At the DFT (r2SCAN) level, hexagonal MoV2B6 (space group P6/mmm) shows a distance to the convex hull of 64 meV per atom, an E_coh of 6.39 eV atom⁻¹, a total DOS at the Fermi energy of 0.36 per eV per atom, a band-structure Sommerfeld coefficient γ_band of 7.65 mJ/(mol K²) and a density of 5.98 g cm⁻³.
At the DFT (r2SCAN) level, orthorhombic Ru2NiLa2 (space group Immm) shows a distance to the convex hull of 49 meV per atom, an E_coh of 5.21 eV atom⁻¹, a total DOS at the Fermi energy of 0.70 per eV per atom, a band-structure Sommerfeld coefficient γ_band of 8.25 mJ/(mol K²) and a density of 8.50 g cm⁻³.
According to DFT (r2SCAN), orthorhombic AlCu2Ni5 (space group Pbam) has a distance to the convex hull of 75 meV per atom, an E_coh of 4.47 eV atom⁻¹, a total DOS at the Fermi energy of 0.67 per eV per atom, a band-structure Sommerfeld coefficient γ_band of 12.64 mJ/(mol K²) and a density of 8.50 g cm⁻³.
According to DFT (r2SCAN), tetragonal Ga5CrZr (space group P4/mmm) has a distance to the convex hull of 52 meV per atom, an E_coh of 3.63 eV atom⁻¹, a total DOS at the Fermi energy of 0.31 per eV per atom, a band-structure Sommerfeld coefficient γ_band of 5.18 mJ/(mol K²) and a density of 6.92 g cm⁻³.